olivine-type Ca2GeO4, conduction electrons by r2SCAN with spin–orbit coupling => peak τ-scaled power factor σS²/τ at room temperature 2.8 ×10¹⁰ W/(m K² s), peak τ-scaled power factor σS²/τ at 600 K 7.8 ×10¹⁰ W/(m K² s), peak τ-scaled power factor σS²/τ at 900 K 14 ×10¹⁰ W/(m K² s)
Cd3Te2S [P3m1, trigonal], p-type conduction by r2SCAN with spin–orbit coupling (remark: The undoped crystal's own electrons and holes change the coefficient by 10 μV/K or more up to 10¹⁸ per cm³ at 600 K and up to 10¹⁹ at 900 K, and the second set's often at heavier doping and lower temperature too. Those values, of which some even have their sign reversed, hang on the gap, and on giving electrons and holes the same relaxation time. r2SCAN usually makes a gap too narrow. HSE06 gives these bands a gap of 0.70 eV) => peak τ-scaled power factor σS²/τ at room temperature 3.7 ×10¹⁰ W/(m K² s), peak τ-scaled power factor σS²/τ at 600 K 11 ×10¹⁰ W/(m K² s), peak τ-scaled power factor σS²/τ at 900 K 20 ×10¹⁰ W/(m K² s)